* Pd2EuLiAs2 [P-3m1, no. 164]: DFT (r2SCAN) energy above hull 0.0 meV/atom, cohesive energy 3.85 eV/atom, states at Fermi level 0.56 per eV per atom, unenhanced Sommerfeld coefficient 7.92 mJ/(mol K²), density 7.91 g/cm³